{"compound": "CsFr2H3", "space_group": "P-3m1", "system": "element: H", "method": "PBEsol, harmonic, at constant volume", "isochoric heat capacity at T = 298 K from harmonic lattice dynamics (DFT-PBEsol) [J/(mol K)]": 124.8}
{"compound": "NbCo4Ag", "space_group": "F-43m", "method": "DFT-r2SCAN", "energy above the hull (EAH) [meV per atom]": 114, "E_coh per atom [eV atom⁻¹]": 4.63, "D(EF) [per eV per atom]": 1.00, "unenhanced Sommerfeld coefficient γ [mJ/(mol K²)]": 14.22, "mass density [g/cm³]": 9.40}
{"compound": "HfGd2N3", "space_group": "P-3m1", "method": "DFT-r2SCAN", "energy above the hull (EAH) [meV per atom]": 11, "E_coh per atom [eV atom⁻¹]": 6.65, "D(EF) [per eV per atom]": 0.18, "unenhanced Sommerfeld coefficient γ [mJ/(mol K²)]": 2.52, "mass density [g/cm³]": 10.7, "heat of formation with spin-orbit effects included [eV atom⁻¹]": -1.853}
{"compound": "Co2La2Ge2N", "space_group": "C2/m", "method": "DFT-r2SCAN", "energy above the hull (EAH) [meV per atom]": 58, "E_coh per atom [eV atom⁻¹]": 5.03, "D(EF) [per eV per atom]": 0.42, "unenhanced Sommerfeld coefficient γ [mJ/(mol K²)]": 6.86, "mass density [g/cm³]": 7.25}
{"compound": "As2O5", "space_group": "P41212", "experiment": "As2O5 (P212121): standard entropy = 105.4 J/(mol K)", "method": "DFT-r2SCAN", "vib. entropy (50 K) [J/(mol K)]": 5.6, "vib. entropy (100 K) [J/(mol K)]": 22.4, "vib. entropy (200 K) [J/(mol K)]": 66.5, "vib. entropy (298 K) [J/(mol K)]": 107.8, "vib. entropy (600 K) [J/(mol K)]": 205.1, "vib. entropy (1000 K) [J/(mol K)]": 287.7}
{"compound": "InCu2Sr2", "space_group": "C2/c", "method": "DFT-r2SCAN", "energy above the hull (EAH) [meV per atom]": 54, "E_coh per atom [eV atom⁻¹]": 2.97, "D(EF) [per eV per atom]": 0.67, "unenhanced Sommerfeld coefficient γ [mJ/(mol K²)]": 7.85, "mass density [g/cm³]": 5.45}
{"compound": "Ti3Zn3C", "space_group": "Fd-3m", "method": "DFT-r2SCAN", "Cv (T = 50 K) [J/(mol K)]": 26.6, "Cv (T = 100 K) [J/(mol K)]": 82.6, "Cv (T = 200 K) [J/(mol K)]": 133.7, "Cv (T = 298 K) [J/(mol K)]": 152.6, "Cv (T = 600 K) [J/(mol K)]": 168.0, "Cv (T = 1000 K) [J/(mol K)]": 172.2}
{"compound": "glassy InAsSe (atomic ratio In:As:Se = 17:48:35)", "method": "r²SCAN+rVV10", "remark": "a learned potential made the glass", "vibrational entropy at 300 K [k_B per atom]": 4.90, "zero-point energy (ZPE) [meV per atom]": 25.9}
{"compound": "Bi2Sn2Hg", "space_group": "I4/mmm", "method": "r²SCAN+rVV10", "energy above the hull (EAH) [meV per atom]": 166, "E_coh per atom [eV atom⁻¹]": 2.39, "D(EF) [per eV per atom]": 0.34, "unenhanced Sommerfeld coefficient γ [mJ/(mol K²)]": 4.00, "mass density [g/cm³]": 8.14, "heat of formation with spin-orbit effects included [eV atom⁻¹]": 0.195}
{"compound": "ZnCr4Se8", "space_group": "F-43m", "method": "DFT-r2SCAN", "energy above the hull (EAH) [meV per atom]": 22, "E_coh per atom [eV atom⁻¹]": 3.51, "D(EF) [per eV per atom]": 0.14, "unenhanced Sommerfeld coefficient γ [mJ/(mol K²)]": 4.4, "mass density [g/cm³]": 5.45}
{"compound": "NiRu2W", "space_group": "P4/mmm", "system": "ε_[001] = +2%, uniaxial", "method": "PBEsol+DMFT", "coefficient of the T-linear term in the electronic heat capacity [mJ/(mol K²)]": 6.896}
{"compound": "InZrNi2", "space_group": "Pmma", "method": "DFT-r2SCAN", "energy above the hull (EAH) [meV per atom]": 40, "E_coh per atom [eV atom⁻¹]": 4.75, "D(EF) [per eV per atom]": 0.48, "unenhanced Sommerfeld coefficient γ [mJ/(mol K²)]": 4.56, "mass density [g/cm³]": 8.30}
{"compound": "Mo3W4Ta", "space_group": "Pmmm", "method": "DFT-r2SCAN", "energy above the hull (EAH) [meV per atom]": 28, "E_coh per atom [eV atom⁻¹]": 7.14, "D(EF) [per eV per atom]": 0.39, "unenhanced Sommerfeld coefficient γ [mJ/(mol K²)]": 7.36, "mass density [g/cm³]": 15.61, "heat of formation with spin-orbit effects included [eV atom⁻¹]": -0.043}
{"compound": "C10H12FeN6O2PdS4", "space_group": "P-1", "method": "r²SCAN+rVV10", "Cv (T = 50 K) [J/(mol K)]": 122, "Cv (T = 100 K) [J/(mol K)]": 241, "Cv (T = 200 K) [J/(mol K)]": 371, "Cv (T = 298 K) [J/(mol K)]": 450, "Cv (T = 600 K) [J/(mol K)]": 619, "Cv (T = 1000 K) [J/(mol K)]": 734}
{"compound": "HgTl2S2", "space_group": "Pnnm", "method": "a learned potential, harmonic, at constant volume, without any electrons' part, on a structure that the potential relaxed and DFT didn't", "constant-volume heat capacity CV at 298 K (MLIP, harmonic approximation) [J/(mol K)]": 119.0}
{"compound": "PdGa12Al6", "space_group": "R-3", "method": "DFT-r2SCAN", "energy above the hull (EAH) [meV per atom]": 137, "E_coh per atom [eV atom⁻¹]": 3.12, "D(EF) [per eV per atom]": 0.33, "unenhanced Sommerfeld coefficient γ [mJ/(mol K²)]": 14.6, "mass density [g/cm³]": 5.30}
{"compound": "Al2CaP2", "space_group": "P6_3/mmc", "method": "DFT-r2SCAN", "vib. entropy (50 K) [J/(mol K)]": 5.5, "vib. entropy (100 K) [J/(mol K)]": 27.5, "vib. entropy (200 K) [J/(mol K)]": 78.5, "vib. entropy (298 K) [J/(mol K)]": 119.0, "vib. entropy (600 K) [J/(mol K)]": 200.0, "vib. entropy (1000 K) [J/(mol K)]": 262.0}
{"compound": "Sn6Ru4Sm", "space_group": "I-42m", "method": "DFT-r2SCAN", "remark": "4f levels left out", "energy above the hull (EAH) [meV per atom]": 0.0, "D(EF) [per eV per atom]": 0.59, "unenhanced Sommerfeld coefficient γ [mJ/(mol K²)]": 15.2, "mass density [g/cm³]": 9.06, "heat of formation with spin-orbit effects included [eV atom⁻¹]": -0.342}
{"compound": "Co8FeY3", "space_group": "R-3m", "method": "DFT-r2SCAN", "energy above the hull (EAH) [meV per atom]": 60, "E_coh per atom [eV atom⁻¹]": 4.66, "D(EF) [per eV per atom]": 0.98, "unenhanced Sommerfeld coefficient γ [mJ/(mol K²)]": 27.6, "mass density [g/cm³]": 7.45}
{"compound": "Ga4RuNi3Y2", "space_group": "P-4m2", "method": "DFT-r2SCAN", "energy above the hull (EAH) [meV per atom]": 9, "E_coh per atom [eV atom⁻¹]": 4.57, "D(EF) [per eV per atom]": 0.49, "unenhanced Sommerfeld coefficient γ [mJ/(mol K²)]": 11.6, "mass density [g/cm³]": 7.43}
{"compound": "TlPt4Ca", "space_group": "F-43m", "method": "DFT-r2SCAN", "energy above the hull (EAH) [meV per atom]": 0.0, "E_coh per atom [eV atom⁻¹]": 5.14, "D(EF) [per eV per atom]": 0.29, "unenhanced Sommerfeld coefficient γ [mJ/(mol K²)]": 4.08, "mass density [g/cm³]": 15.27, "heat of formation with spin-orbit effects included [eV atom⁻¹]": -0.614}
{"compound": "epsilon-Ag2V4O11", "space_group": "C2/m", "method": "DFT-r2SCAN", "vib. entropy (50 K) [J/(mol K)]": 37, "vib. entropy (100 K) [J/(mol K)]": 109, "vib. entropy (200 K) [J/(mol K)]": 250, "vib. entropy (298 K) [J/(mol K)]": 367, "vib. entropy (600 K) [J/(mol K)]": 617, "vib. entropy (1000 K) [J/(mol K)]": 821}
{"compound": "Sc2CrIr5B2", "space_group": "P4/mbm", "method": "DFT-r2SCAN", "energy above the hull (EAH) [meV per atom]": 0.0, "E_coh per atom [eV atom⁻¹]": 6.75, "D(EF) [per eV per atom]": 0.18, "unenhanced Sommerfeld coefficient γ [mJ/(mol K²)]": 4.2, "mass density [g/cm³]": 13.94, "heat of formation with spin-orbit effects included [eV atom⁻¹]": -0.776}
{"compound": "amorphous Co84Y16", "method": "DFT-r2SCAN", "remark": "a learned potential made the glass", "vibrational entropy at 300 K [k_B per atom]": 3.91, "zero-point energy (ZPE) [meV per atom]": 32.7}